Calculated properties

tetragonal AgKSe (P4/nmm), hole transport / r2SCAN with spin–orbit coupling (remark: The undoped crystal's own electrons and holes change the coefficient by 10 μV/K or more up to 10¹⁸ per cm³ at 900 K, and the second set's often at heavier doping and lower temperature too. Those values hang on the gap, and on giving electrons and holes the same relaxation time. r2SCAN usually makes a gap too narrow. HSE06 gives these bands a gap of 1.34 eV) / maximum power factor per unit relaxation time (PF/τ) for Seebeck magnitudes ≥ 100 μV/K at room temperature: 8.5 ×10¹⁰ W/(m K² s)
trigonal ZnS (P3m1), hole transport / r2SCAN with spin–orbit coupling / thermopower at 600 K for a doping level of 1e+18 cm⁻³: 663 μV/K / thermopower at 600 K for a doping level of 1e+19 cm⁻³: 466 μV/K / thermopower at 600 K for a doping level of 1e+20 cm⁻³: 274 μV/K / thermopower at 600 K for a doping level of 1e+21 cm⁻³: 114 μV/K
cubic FeLi<sub>6</sub>H<sub>8</sub> (Fm-3m) / r²SCAN / electron effective mass m<sub>n</sub>* (density of states): 1.6 m₀ / effective density of states in the conduction band at room temperature: 5.2e+19 cm⁻³ / energy separation to the next conduction band: 2.23 eV / hole effective mass: 5.1 m₀ / hole DOS mass m<sub>dh</sub>: 9.9 m₀ / hole effective density of states (Nv) at room temperature: 7.8e+20 cm⁻³
SrO<sub>2</sub>(001) (I4/mmm) on a SrTiO<sub>3</sub>(100) (Pm-3m) substrate / r2SCAN+rVV10 with HSE06 band edges / VBO (film relative to the substrate): 0.70 eV / CBO (film relative to the substrate): 2.07 eV
AgS (C2/m) / r2SCAN-L / volume: 19.7 Å3/atom
rhombohedral ThEr<sub>3</sub>Na<sub>3</sub>Te<sub>8</sub> (R-3m) / r2SCAN+rVV10 / average electron effective mass: 0.51 m₀
trigonal Pt<sub>2</sub>TlS<sub>3</sub> (P-3m1) / HSE / volume: 22.9 Å3/atom
SrP2O6 (P21/c) / r²SCAN / ΔH<sub>f</sub>: -2.73 eV per atom; vs lab value: SrP2O6 (phase not stated): formation enthalpy -587.5 kcal/mol (derived from vapour pressure data, Knudsen effusion)